{"compound": "BaCr2V2O8", "space_group": "P1", "method": "PBE+U", "remark": "another spin order may be lower", "magnetic moment per formula unit [μB]": 8.00}
{"compound": "tetragonal zirconium nitride fluoride", "space_group": "P4/nmm, tetragonal", "method": "r2SCAN+rVV10", "total spin moment per formula unit [μB]": 0.00}
{"compound": "triclinic CuLiS", "space_group": "P1, triclinic", "method": "HSE", "magnetic moment per formula unit [μB]": 0.00}
{"compound": "NaRuO2", "space_group": "R-3m", "method": "GGA-PBE", "magnetic moment per formula unit [μB]": 1.0}
{"compound": "K3Tl2Sn4", "space_group": "Immm", "method": "r²SCAN", "magnetic moment per formula unit [μB]": 0.00}
{"compound": "monoclinic Au4CdGe2S7", "space_group": "Cc, monoclinic", "method": "HSE", "net moment per formula unit [μB]": 0.00}
{"compound": "YTcB2", "space_group": "Pnma", "method": "r²SCAN", "magnetic moment [μB/formula unit]": 0.00}
{"compound": "orthorhombic ZnGd2Sb2", "space_group": "Ibam, orthorhombic", "method": "PBE+U", "total magnetic moment [μB/formula unit]": 0.00}
{"compound": "tetragonal NaB3S", "space_group": "P4/mbm, tetragonal", "method": "GGA-PBE", "total magnetic moment [μB/formula unit]": 0.00}
{"compound": "monoclinic SnTi3O8", "space_group": "C2/m, monoclinic", "method": "HSE", "magnetic moment [μB per formula unit]": 0.00}
{"compound": "monoclinic C6H14Cl4CoSb2", "space_group": "P2_1/c, monoclinic", "method": "r2SCAN+rVV10", "remark": "another spin order may be lower", "magnetic moment per formula unit [μB]": 3.00}
{"compound": "corundum (aluminum(III) oxide)", "method": "r2SCAN0", "total spin moment per formula unit [μB]": 0.00}
{"compound": "monoclinic NaCo2O4H", "space_group": "P2_1/m, monoclinic", "method": "r²SCAN", "magnetic moment [μB/formula unit]": 0.00}
{"compound": "triclinic Mo11K5O31", "space_group": "P1, triclinic", "method": "r2SCAN+U", "remark": "the magnetic order is undecided", "magnetic moment [μB per formula unit]": 2.31}
{"compound": "tetragonal MnRb3Cl5", "space_group": "I4/mcm, tetragonal", "method": "GGA-PBEsol", "remark": "other calculations of this phase find no net moment", "total spin moment [μB per formula unit]": 5.00}
{"compound": "CuMg2GaS4", "space_group": "I-42m", "method": "r2SCAN+rVV10", "net magnetic moment per f.u. [μB]": 0.00}
{"compound": "tetragonal Co9Fe9Mn2", "space_group": "P4/mmm, tetragonal", "method": "r²SCAN", "total magnetization [μB per formula unit]": 47.07}
{"compound": "tetragonal FeRuSc2", "space_group": "P4/mmm, tetragonal", "method": "WC", "remark": "another spin order may be lower", "net magnetic moment [μB per formula unit]": 1.19}
{"compound": "monoclinic TaEuNa5As4", "space_group": "Cc, monoclinic", "method": "r2SCAN+rVV10", "total magnetic moment per formula unit [μB]": 7.00}
{"compound": "Ti2MoWFe8", "space_group": "P3m1", "method": "GGA-PBEsol", "remark": "doubtful; another spin order may be lower", "total magnetic moment per formula unit [μB]": 1.85}
{"compound": "monoclinic NiMnPdFe", "space_group": "C2/m, monoclinic", "method": "GGA-PBEsol", "remark": "doubtful; another spin order may be lower", "total spin moment per formula unit [μB]": 3.06}
{"compound": "cubic SrK6Cl8", "space_group": "Fm-3m, cubic", "method": "HSE", "total magnetization [μB per formula unit]": 0.00}
{"compound": "rhombohedral Al3Fe7", "space_group": "R-3m, rhombohedral", "method": "r²SCAN", "net moment [μB/formula unit]": 17.10}
{"compound": "hexagonal SnKN", "space_group": "P6_3mc, hexagonal", "method": "vdW-DF-cx", "net magnetic moment [μB/formula unit]": 0.00}